{"formula": "NdFe2Ge2", "sg": "I4/mmm, tetragonal", "xc": "r2SCAN", "remark": "4f moments left out", "magnetic moment [μB per formula unit]": 5.36}
{"formula": "HfNb3Ge4Sb3Te", "sg": "P4mm, tetragonal", "xc": "PBEsol", "net magnetic moment [μB/formula unit]": 0.00}
{"formula": "L12 FeNi3", "sg": "Pm-3m, cubic", "xc": "HSE06", "total spin moment per formula unit [μB]": 6.09}
{"formula": "Mg2Sn2As3P", "sg": "C2, monoclinic", "xc": "HSE06", "total spin moment per formula unit [μB]": 0.00}
{"formula": "Mn7Ti(PO4)12", "sg": "P1, triclinic", "xc": "r²SCAN+U", "total magnetic moment [μB per formula unit]": 1.00}
{"formula": "SnSbTe", "sg": "P4/nmm, tetragonal", "xc": "r2SCAN", "magnetic moment per formula unit [μB]": 0.00}
{"formula": "spinel Sn3N4", "sg": "Fd-3m", "xc": "PBE", "net magnetic moment [μB per formula unit]": 0.00}
{"formula": "KMnB3O6", "sg": "P-1, triclinic", "xc": "PBE+U", "net moment [μB/formula unit]": 0.00}
{"formula": "Magnéli phase Ti4O7", "xc": "optB88-vdW", "total spin moment [μB/formula unit]": 0.82}
{"formula": "VNiGa", "sg": "F-43m", "xc": "r2SCAN", "magnetic moment per formula unit [μB]": 0.00}
{"formula": "V15Cr", "sg": "Cmmm, orthorhombic", "xc": "r2SCAN", "total spin moment per formula unit [μB]": 0.00}
{"formula": "Sr2Ag2CoO2Se2", "sg": "I4/mmm, tetragonal", "xc": "PBEsol", "remark": "another spin order may be lower", "net moment [μB/formula unit]": 2.35}
{"formula": "Cs2SbF5", "sg": "Cmcm, orthorhombic", "xc": "r²SCAN+rVV10", "total spin moment [μB per formula unit]": 0.00}
{"formula": "MnMo2O7", "sg": "C2/c, monoclinic", "xc": "r2SCAN", "total spin moment per formula unit [μB]": 0.00}
{"formula": "Y12Bi3PdSe8", "sg": "C2/m", "xc": "r²SCAN+rVV10", "magnetic moment per formula unit [μB]": 0.00}
{"formula": "SrCu4Au8", "sg": "I4/mmm, tetragonal", "xc": "r2SCAN", "total magnetization per formula unit [Bohr magnetons]": 0.00}
{"formula": "U2CoPtSn", "sg": "Pmc21, orthorhombic", "xc": "PBEsol", "remark": "another spin order may be lower", "magnetic moment per formula unit [μB]": 2.44}
{"formula": "Ba5La3As6", "sg": "P1, triclinic", "xc": "r2SCAN", "total spin moment [μB per formula unit]": 0.00}
{"formula": "Ti4RhCo", "sg": "P4/mmm, tetragonal", "xc": "LDA", "magnetic moment [μB per formula unit]": 0.00}
{"formula": "antiperovskite Ni3CuN", "xc": "r2SCAN", "net magnetic moment [μB/formula unit]": 1.07}
{"formula": "Y3Cu3Sb4", "sg": "I-43d, cubic", "xc": "r2SCAN", "total magnetic moment per formula unit [μB]": 0.00}
{"formula": "CoPtNi", "sg": "P3m1", "xc": "WC", "remark": "another spin order may be lower", "net moment [μB/formula unit]": 2.66}
{"formula": "Sr2Cu2VF12", "sg": "P-1, triclinic", "xc": "r2SCAN", "remark": "other calculations of this phase find no net moment", "net magnetic moment [μB/formula unit]": 1.00}
{"formula": "Sr11Ga4Sn3", "sg": "Fm-3m, cubic", "xc": "PBEsol", "total magnetic moment [μB/formula unit]": 0.00}